DFT results

Q: What does HSE06 hybrid DFT give for a chromium substitutional on palladium (CrPd) in PdGeO4 [#12] (remark: further charges may be stable)?
A: The transition level ε(+/0) measured from the VBM is 0.08 eV, the transition level ε(+/0) measured down from the CBM is 3.03 eV, the transition level ε(0/−) measured from the VBM is 1.72 eV and the transition level ε(0/−) measured down from the CBM is 1.39 eV.